We ran r²SCAN on NaInTeSe (Cc) and found that its r2SCAN gap without SOC is 1.82 eV.
We ran PBEsol+DMFT at 600 K with a fixed double counting on Nb4CrC4 (I4/m) (double counting: fixed, bands: pbesol, kelvin: 600) and found that its DMFT magnetic-ion character of the band-edge states (lesser of the two edge values, 0 if there is no gap or a broad band defines it) is 0.00 %.
We ran r²SCAN on the (210) face of V2CrFe3Si2 (Pn-3m) and found that its surface energy σ is 2.69 J m-2.
We ran r²SCAN on Al2WO6 (P-31m) (at 600 K) and found that its cubic anharmonic force as a percentage of the harmonic force at classical thermal displacements is 16, its 100 × τ_4ph⁻¹/τ_total⁻¹ for heat-carrying modes is 5 and its percentage of lattice thermal conductivity from wave-like tunnelling is 7.
We ran r²SCAN on Ba12Rh2Ag5 (C2/m) and found that its formation energy per atom is -0.20 eV/atom.
We ran r2SCAN with HSE06 band edges on V_Fe in FeSbSe (P2_1/c) (growth conditions giving the lowest defect formation energy) and found that its formation energy (charge +2, Fermi level at VBM) is 1.12 eV and its formation energy (charge +1, Fermi level at VBM) is 0.36 eV.
When MAX-phase Zr2InN(0001)/cubic InP(110) is calculated with r2SCAN+rVV10, the shortest interatomic distance across the interface is 2.58 angstrom and the interface dipole is 0.297 eV.
We ran PBEsol on MoVCu2Ge4 (P4mm) and found that its softest optical mode frequency at q = 0 (negative if unstable) is 101.5 1/cm, its phonon-limited electrical resistivity ρ_c at 300 K is 164.1 micro-ohm cm, its electron-phonon coupling parameter is 0.683 and its electronic mean free path ℓ at 300 K is 2.293 nm.